DFT results

| Compound | Symmetry | System | Theory | Remark | Result |
|---|---|---|---|---|---|
| monoclinic Rb$_2$InNpBr$_6$ | No. 14 | - | r2SCAN+rVV10 | - | E_above_hull 52 meV per atom; energy of cohesion 3.52 eV/atom; crystal density 4.45 g cm⁻³; DFT+SOC formation energy -1.686 eV/atom |
| monoclinic LaMgMnSnO$_6$ | No. 7 | - | r2SCAN+U and HSE06 | signs depend on the cell's orientation | piezoelectric constant d31 1.3 pC/N; piezoelectric constant d32 -1.8 pC/N; piezoelectric constant d33 -2.7 pC/N; piezoelectric constant d35 -12.8 pC/N |
| trigonal HfZrVN$_3$ | No. 156 | keeping the HfZrTiN$_3$ lattice | mBEEF | - | calculated band gap 0.00 eV |
| hexagonal SrCuBi | No. 194 | electrons | r2SCAN + SOC | The undoped crystal's own electrons and holes change the coefficient by 10 μV/K or more up to 10²⁰ per cm³ at 300 K, up to 10²¹ at 600 K and up to 10²¹ at 900 K, and the second set's often at heavier doping and lower temperature too. Those values hang on the overlap, and on giving electrons and holes the same relaxation time. r2SCAN can close a real gap | thermoelectric power (TEP) at 600 K with doping of 1e+18 per cubic centimetre -24 μV/K; thermoelectric power (TEP) at 600 K with doping of 1e+19 per cubic centimetre -32 μV/K; thermoelectric power (TEP) at 600 K with doping of 1e+20 per cubic centimetre -94 μV/K; thermoelectric power (TEP) at 600 K with doping of 1e+21 per cubic centimetre -135 μV/K |